According to G0W0 from r2SCAN, SrBiCdFeO6 (Pc) has a minimum direct quasiparticle gap within a single spin channel (G_0W_0, r²SCAN starting point) of 1.08 eV, a splitting between majority- and minority-spin conduction band minima in r²SCAN-based G0W0 of 0.00 eV, a fundamental gap from single-shot GW on top of r²SCAN of 1.08 eV and a spin splitting ΔE_VBM (G₀W₀/r²SCAN) of 0.00 eV.